Calculated properties

Compound & Space group & Functional & Density of states effective mass for electrons [m_0] & N_c at room temperature [cm⁻³] & E_CB2 − E_CB1 [eV] & Effective mass of a hole (m*_h) [m_0] & Valence band DOS mass [m_0] & Effective density of states in the valence band at room temperature [cm⁻³] \\
\hline
Li₃Dy₂HoSe₆ & C2/m & r²SCAN & 1.1 & 3.1e+19 & 0.57 & 0.77 & 2.1 & 7.9e+19 \\